Simulation summary

With r²SCAN+rVV10, we obtain for C$_{22}$H$_{22}$N$_4$ in P-1, no. 2 a ΔH$_f$ of 0.00 eV atom⁻¹.
Calculations on ThMn$_2$Ga$_2$ in I4/mmm, no. 139 with r²SCAN yield a ΔH$_f$ of -0.47 eV atom⁻¹.
Calculations on Ti$_2$NbZn$_3$ in P4/mmm, no. 123 with r²SCAN yield a ΔH$_f$ of -0.22 eV atom⁻¹.
Calculations on Fe5Ni6Ge in P4/mmm with r²SCAN yield a ΔH$_f$ of -0.11 eV atom⁻¹.
With r²SCAN+SOC, we obtain for BaLaZn$_2$In$_2$ in P-3m1, no. 164 a ΔH$_f$ of -0.54 eV atom⁻¹.
With PBEsol, we obtain for BaZn$_3$Si in I4mm, no. 107 a ΔH$_f$ of -0.27 eV atom⁻¹.
With HSE06, we obtain for inverse Heusler Fe$_2$CoGe a ΔH$_f$ of -0.08 eV atom⁻¹.
With r²SCAN+rVV10, we obtain for gallium monoxide in Pnnm, no. 58 a ΔH$_f$ of -1.76 eV atom⁻¹.
Calculations on Sr$_2$Ir$_3$As$_4$ in Fmmm, no. 69 with r²SCAN yield a ΔH$_f$ of -0.71 eV atom⁻¹.
With SevenNet-l3i5 (machine-learned potential), we obtain for Ni$_2$InCuSn$_4$ in P-3m1, no. 164 a ΔH$_f$ of -0.13 eV atom⁻¹.
Calculations on Tl$_2$Cd$_3$Cl$_8$ in C2/m, no. 12 with r²SCAN+rVV10 yield a ΔH$_f$ of -1.35 eV atom⁻¹.
Calculations on Pb$_2$CdSnTe$_4$ in P4mm, no. 99 with optB88-vdW yield a ΔH$_f$ of -0.41 eV atom⁻¹.
Calculations on Sb2SiSe5 in P-1 with r²SCAN+rVV10 yield a ΔH$_f$ of -0.36 eV atom⁻¹.
Calculations on Cr$_3$TeBr$_7$ in P3m1, no. 156 with r²SCAN+U+rVV10 yield a ΔH$_f$ of -0.89 eV atom⁻¹.
Calculations on NaBiO$_2$ in P2/c, no. 13 with r²SCAN yield a ΔH$_f$ of -1.47 eV atom⁻¹.
Calculations on HfZr3Pb2As2 in P3m1 with r²SCAN+SOC yield a ΔH$_f$ of -0.78 eV atom⁻¹.